{"formula": "Li(110)/Pd20Te7(11-20) junction", "xc": "r²SCAN+rVV10", "work of separation [J m-2]": 2.28, "closest atomic contact across the interface [Å]": 2.48, "CPD [eV]": -1.48}
{"formula": "YCrF5", "sg": "P21/c, No. 14", "xc": "r²SCAN+U", "calculated minimum direct band gap [eV]": 3.11}
{"formula": "ErPd2Si", "sg": "Pnma, No. 62", "case": "v_Pd⁰, palladium chemical potential at its upper limit", "xc": "DFT-r2SCAN", "ΔEf without atomic relaxation [eV]": 2.33, "net magnetic moment change without the 4f contribution [Bohr magnetons]": 0.0}
{"formula": "Rb2NiCrSe4", "sg": "Fddd, No. 70", "xc": "r²SCAN+rVV10", "electric field gradient (EFG) Vzz at rubidium nuclei [×10²¹ V/m²]": 1.32, "rubidium electric field gradient (EFG) asymmetry parameter": 0.13, "abs(CQ) for Rb [MHz]": 4.25, "highest Rb NQR frequency [MHz]": 2.13, "electric field gradient (EFG) Vzz at nickel nuclei [×10²¹ V/m²]": -9.84, "nickel electric field gradient (EFG) asymmetry parameter": 0.06}
{"formula": "A15 V3Ir", "sg": "Pm-3n", "case": "(211) surface", "xc": "DFT-r2SCAN", "E_vac − EF [eV]": 4.3}
{"formula": "Rb3La3NpS8", "sg": "R-3m", "xc": "r²SCAN+rVV10", "convex hull distance ΔE_hull [meV per atom]": 42, "cohesive energy per atom [eV per atom]": 5.08, "D_calc [g/cm^3]": 4.07, "energy of formation including the spin-orbit interaction [eV per atom]": -2.110}
{"formula": "cubic antiperovskite Ca3GeO", "sg": "Pm-3m", "case": "+1.5% uniaxial strain along [001]", "xc": "DFT (LDA)", "lowest optical-branch frequency at the BZ center (negative for an imaginary mode) [1/cm]": 87.41}
{"formula": "YRh2Pt", "sg": "R-3m", "xc": "DFT-r2SCAN", "shear modulus [GPa]": 74.1, "modulus of elasticity [GPa]": 196, "Poisson's ratio ν": 0.32, "D_calc [g/cm^3]": 11.7, "K [GPa]": 186, "universal anisotropy index (5G_V/GR + KV/KR − 6)": 0.51}